compound	symmetry	case	functional	result
Zr2Pt2GaBi	I-42d	O on Bi's site	r2SCAN with HSE06 band edges	transition level above valence band (0/-1) 0.32 eV; transition level below conduction band (0/-1) 0.93 eV
Ba₃Al₂N₄ (barium aluminum nitride)	C2/c	-	r2SCAN	field gradient Vzz (Al) 1.14 ×10²¹ V/m²; field gradient's asymmetry (Al) 0.92; quadrupole coupling size (Al) 4.04 MHz; highest NQR line (Al) 1.08 MHz
Y₆SnAs₂Te₃	C2/m	-	r2SCAN+rVV10	states at Fermi level with spin-orbit coupling 0.34 per eV per atom
ordered Ba₀.₅Sr₁.₅Zn	P4mm	K-for-Sr substitution (K_{Sr}) (13-fold site), substituted fraction x = 1/12	HSE06	substitution energy 0.75 eV
TlCuIrBr₆ (thallium copper iridium bromide)	C2	-	r2SCAN+rVV10 shifted to the HSE06 gap	refractive index at long wavelengths 2.50; electronic permittivity 6.25; refractive index at 589 nm 1.96; birefringence at long wavelengths 0.259; birefringence at 589 nm 0.258; onset of direct absorption at 1 per μm 1.30 eV
Y3Co2Si7	Cmmm	-	r2SCAN	unscreened plasma energy of free electrons 4.10 eV; least unscreened plasma energy over polarisations 2.49 eV; lowest plasmon 17.14 eV; sunlight absorbed by an opaque piece 44 %; daylight through a 10 nm film 17 %; width of hyperbolic range 0.00 eV
LiGa	Fd-3m	-	r2SCAN	states at the Fermi level per eV per atom of its element (Ga 4s) 0.052; states at the Fermi level per eV per atom of its element (Ga 4p) 0.067
intermetallic Ca₂La₃Bi₃	P6₃/mcm	-	r2SCAN+rVV10	shear modulus 25.9 GPa; Young's modulus 65.7 GPa; Poisson ratio 0.27; density 7.06 g/cm³; hydrostatic bulk modulus 46.6 GPa; universal anisotropy index 0.31
PdAuTeO₆	C2/c	-	r2SCAN	electron mass (at 19° from the normal to the ab plane) 0.84 m_e; electron mass (at 19° from a) 1.1 m_e; electron mass (along b) 3.0 m_e
rutile lead(IV) oxide (001) surface	-	t_film = 3.4 Å	HSE06	theoretical smallest direct gap 2.547 eV
BaLaCdNbO₆	P1	-	r2SCAN	nearest neighbours (Nb–O) 1.95 Å; nearest neighbours (Cd–O) 2.25 Å; nearest neighbours (La–O) 2.41 Å; nearest neighbours (Ba–O) 2.59 Å
TlInCr₂O₈·2H₂O	C2/m	-	r2SCAN	field gradient Vzz (Cr) -1.40 ×10²¹ V/m²; field gradient's asymmetry (Cr) 0.42; quadrupole coupling size (Cr) 5.09 MHz; highest NQR line (Cr) 2.62 MHz
Rb₂CaPaS₄ (rubidium calcium protactinium sulfide)	P2/m	-	r2SCAN+rVV10	field gradient Vzz (Ca) 1.26 ×10²¹ V/m²; field gradient's asymmetry (Ca) 0.00; quadrupole coupling size (Ca) 1.25 MHz; highest NQR line (Ca) 0.267 MHz
LaY₄Se₆ (lanthanum yttrium selenide)	Cmcm	-	r2SCAN+rVV10	field gradient Vzz (La) 13.3 ×10²¹ V/m²; field gradient's asymmetry (La) 0.76; quadrupole coupling size (La) 66.0 MHz; highest NQR line (La) 13.3 MHz
BaZnOSe	Cmcm	for T = 300 K	r2SCAN	lattice thermal conductivity (a) 2.1 W/(m K); lattice thermal conductivity (b) 1.5 W/(m K); lattice thermal conductivity (c) 2.9 W/(m K)
ZrVB4	P6/mmm	-	r2SCAN	interband ε2 (3 eV) 13; interband ε2 (5 eV) 9.2